Calculated properties

r2SCAN gives Ba2Pt3 (space group R-3m, no. 166) an area-averaged γ of the equilibrium crystal shape (ECS) of 0.396 J/m2, a percentage of total facet area from the dominant form in the equilibrium morphology of 51 %, a flatness of the Wulff polyhedron of 2.12, an equilibrium crystal shape (ECS) elongation of 1 and a formation energy of a 5 nm nanoparticle of -0.674 eV per atom. r2SCAN predicts that Zr2GeN (space group P63/mmc) has an area-averaged γ of the equilibrium crystal shape (ECS) of 1.61 J/m2, a percentage of total facet area from the dominant form in the equilibrium morphology of 32 %, a flatness of the Wulff polyhedron of 1, an equilibrium crystal shape (ECS) elongation of 1.44, an equilibrium crystal shape (ECS) sphericity Ψ of 0.94 and a formation energy of a 5 nm nanoparticle of -1.073 eV per atom. r2SCAN predicts that Ta2Pt (space group P4/nmm, no. 129) has an area-averaged γ of the equilibrium crystal shape (ECS) of 2.39 J/m2, a percentage of total facet area from the dominant form in the equilibrium morphology of 23 %, a flatness of the Wulff polyhedron of 1.12, an equilibrium crystal shape (ECS) elongation of 1, an equilibrium crystal shape (ECS) sphericity Ψ of 0.93 and a formation energy of a 5 nm nanoparticle of -0.141 eV per atom. r2SCAN predicts that TlZr4Te5 (space group P-6m2) has an area-averaged γ of the equilibrium crystal shape (ECS) of 0.39 J/m2, a percentage of total facet area from the dominant form in the equilibrium morphology of 66 %, a flatness of the Wulff polyhedron of 3.92, an equilibrium crystal shape (ECS) elongation of 1, an equilibrium crystal shape (ECS) sphericity Ψ of 0.68 and a formation energy of a 5 nm nanoparticle of -0.826 eV per atom.